At the DFT-PBEsol level, SrPbMgO2ICl [Cm] (on the lattice of SrPbCdO2ICl) (remark: without LO-TO splitting) shows a highest optical phonon frequency at Γ of 573 cm^-1.
At the r2SCAN shifted to the HSE06 gap level, Mo3MgS4 [P-1] shows a static refractive index n(0) of 3.49, an ε∞ of 12.2, a n at 589 nm of 4.40, an optical birefringence (λ → ∞) of 0.181, a birefringence Δn at 589 nm of 0.611 and an absorption threshold for vertical transitions at α = 1 μm⁻¹ of 2.08 eV.
According to DFT (r2SCAN), Y3ScGe2C [Immm] has an interband ε2 at 0.5 eV of 21, an interband ε2 at 0.75 eV of 23, an interband ε2 at 1 eV of 19, an interband ε2 at 1.25 eV of 15, an interband ε2 at 1.5 eV of 15 and an interband ε2 at 2 eV of 19.
According to DFT (r2SCAN), LaMnB4 [Pbam] has a volume of 11.0 Å³ per atom.
At the MACE-MPA-0 (machine-learned potential) level, AlB2-type NbB2 (under biaxial strain of +3.6% in the (10-10) plane) shows an energy relative to the unstrained structure of 42.79 meV/atom and an average of the two in-plane principal stresses (tension taken as positive) of 19.49 GPa.
At the DFT (r2SCAN) level, Ga4NiFe2Y [R-3m] shows a volume of 15.8 Å³ per atom.
At the DFT (r2SCAN) level, ordered Mg0.5Zn0.5Ge0.5Si0.5As2 [I-4] (under uniaxial strain of +2.4% in the [110] direction) shows a volume of 23.3 Å³ per atom.
At the DFT (r2SCAN) level, Np3PtTl2O12 [R-3m] shows a Pt–O nearest-neighbor distance of 1.98 angstrom, a Np–O nearest-neighbor distance of 1.99 angstrom and a Tl–O nearest-neighbor distance of 3.11 angstrom.
According to r2SCAN+rVV10, SnY4Sb2Se [P2/m] has a N(EF) including spin-orbit coupling of 0.14 per eV per atom.
At the r2SCAN+rVV10 level, SnCa2SrSe4 [P2/m] shows an average Sr Bader charge of 1.49 e, an average Ca Bader charge of 1.50 e, an average Sn Bader charge of 0.96 e and an average Se Bader charge of -1.36 e.
At the r2SCAN+rVV10 level, InRb3Cs2Cl6 [C2/m] shows a Rb–Cl nearest-neighbor distance of 3.23 angstrom, an In–Cl nearest-neighbor distance of 3.26 angstrom and a Cs–Cl nearest-neighbor distance of 3.38 angstrom.
At the r2SCAN+U+rVV10 level, C3H7MnNO6 [Pna2_1] shows an elastic stiffness constant C11 of 45.0 GPa, an elastic stiffness constant C12 of 24.7 GPa, an elastic stiffness constant C13 of 22.0 GPa, an elastic stiffness constant C22 of 55.5 GPa, an elastic stiffness constant C23 of 17.2 GPa and an elastic stiffness constant C33 of 44.8 GPa.
According to DFT (r2SCAN), FeRh2Ge [I4/mmm] has an incompressibility of 221 GPa.
At the DFT (r2SCAN) level, Sn2AlInBa3 [Imm2] shows an interband ε2 at 0.5 eV of 4.0, an interband ε2 at 0.75 eV of 8.7, an interband ε2 at 1 eV of 10, an interband ε2 at 1.25 eV of 12, an interband ε2 at 1.5 eV of 12 and an interband ε2 at 2 eV of 15.
At the DFT (r2SCAN) level, Nb2Se2S [P2_1/m] shows an elastic stiffness constant C46 of 10.8 GPa.
According to r2SCAN+rVV10 with HSE06 band edges, a Fe-for-Sn substitution in Sn2TeSe6 [C2/m] (at the chemical potential limit most favorable to the defect) (remark: further charges may be stable) has a defect formation energy with EF halfway between the VBM and CBM of 0.69 eV.
At the DFT (LDA) level, NiAs-type AlAs [P63/mmc] (-1% uniaxial strain along [0001]) shows an electronic density of states near the Fermi level (within about 0.2 eV) of 0.178 states/eV per atom, a mean magnitude of the group velocity on the Fermi surface of 7.249 10⁵ m/s, an energy relative to the unstrained structure of 0.425 meV/atom and a σ_uniaxial (tensile > 0) of -1.224 GPa.
At the r2SCAN+rVV10 level, Ga4Ba7As9 [Pmmn] shows an elastic stiffness constant C44 of 12.5 GPa, an elastic stiffness constant C55 of 24.9 GPa and an elastic stiffness constant C66 of 30.6 GPa.
According to hybrid DFT (HSE06), monoclinic K2TeBr6 [P21/c] has an ε∞ of 3.87, a refractive index n of 1.97, a birefringence δ of 0.005, a normal-incidence reflectance below the band gap of 0.106 and an electronic dipole polarizability of 34.7 Å³ per formula unit.
According to DFT (r2SCAN), Ni3Sc4Si [Pmm2] has an incompressibility of 100 GPa.
According to DFT-PBEsol, Co2Ni2GaSb [P-6m2] (on the lattice of Co2Au2GaSb) has a total magnetic moment per atom of 0.23 μB per atom.
At the DFT (r2SCAN) level, the (116) surface plane of PtFe2 [I4_1/amd] shows a vacuum work function of 4.90 eV.
At the DFT (r2SCAN) level, a (111) film of Cu3Sn (about 9 Å thick) shows a vacuum work function of 4.67 eV.
According to DFT (r2SCAN), InMnTa6 [Pm-3] has an ε1 at 633 nm of -8.1 and an ε″(633 nm) of 32.
At the AM05 level, ordered Cd0.8Zn0.2Se0.4Te0.6 [R3m] shows a calculated minimum direct band gap of 0.351 eV.
According to DFT (r2SCAN), Zr2NbSi2 [Cmmm] has a calculated density of 6.25 g/cm^3, a formation energy with respect to competing phases of 55 meV/atom, an E_coh of 6.29 eV per atom and a total density of states (TDOS) at EF of 0.42 per eV per atom.
According to DFT (r2SCAN), Sr3SbN [P6_3/mmc] has a total magnetic moment per atom of 0.00 μB per atom.
At the r2SCAN with HSE06 band edges level, interstitial O in CaSnO3 [Pnma] shows a N_unpaired (q = +2) of 0.00, a N_unpaired (q = +1) of 1, a N_unpaired (q = 0) of 0.00 and a N_unpaired (q = -2) of 0.00.
According to DFT (r2SCAN), an Al interstitial in GaCo5 [C2/m] (remark: with one Co atom pushed out of its site) has a voltage on addition of one Al atom of -0.98 V and a relaxation volume of one Al interstitial of 18.5 Å^3.
At the r2SCAN+rVV10 level, K6IBr5 [C2/m] shows an avg. on-site spring constant k of K of 31 N/m, an avg. on-site spring constant k of I of 37 N/m and an avg. on-site spring constant k of Br of 30 N/m.
At the DFT (r2SCAN) level, Ga4InBa2Ge3 [P-4m2] shows a DOS(EF) of 0.25 per eV per atom.
At the DFT (r2SCAN) level, NbAlBa2O6 [Fm-3m] (at 1.5 GPa) (remark: without LO-TO splitting) shows a highest optical phonon frequency at Γ of 770 cm^-1.